First-principles data

Tl on ZnO(10-10)
functional: r2SCAN
interface energy: 0.94 J/m^2

Ag contact to SiGe(001)
functional: r2SCAN
interface energy: 0.816 J/m^2

Tl contact to 6H-SiC(000-1)
functional: r2SCAN
interface energy: 2.27 J/m^2

La4Rh3 contact to In2AsP(110)
functional: r2SCAN
interface energy: -1.64 J/m^2

Au3Cu on AlGaAs2(110)
functional: r2SCAN
interface energy: 0.64 J/m^2

Ni3Si contact to Si(111), with interfacial B
functional: r2SCAN
interface energy: 0.60 J/m^2

Gd5Si3 on β-Ga2O3(-201)
functional: r2SCAN
interface energy: -5.68 J/m^2

WSi2 contact to GaN(10-10)
functional: r2SCAN
interface energy: 1.94 J/m^2